DFT results

GeMn2O6Zn (space group R3, No. 146); r2SCAN+U; vibrational free energy (50 K): 70 meV/atom; vibrational free energy (100 K): 69 meV/atom; vibrational free energy (200 K): 61 meV/atom; vibrational free energy (298 K): 47 meV/atom; vibrational free energy (600 K): -33 meV/atom; vibrational free energy (1000 K): -193 meV/atom